defect chalcopyrite In₂HgTe₄ (No. 82) | r²SCAN with spin-orbit coupling | uniaxial spin fraction at the CB edge (r2SCAN): 50 % | r2SCAN spin splitting at the conduction band minimum: 0.000 meV | r²SCAN spin-splitting energy ΔE at the VBM: 0.000 meV | Δ_SO (r2SCAN+SOC): 0.802 eV | r²SCAN conduction-band-edge Rashba constant: 0.26 eV Å
CuPt-ordered Ga₂AsP | r²SCAN with spin-orbit coupling | uniaxial spin fraction at the CB edge (r2SCAN): 50 % | overall single-axis fraction of the CBM spin texture (r2SCAN): 50 % | valley splitting at the valence band maximum (r2SCAN): 0.000 meV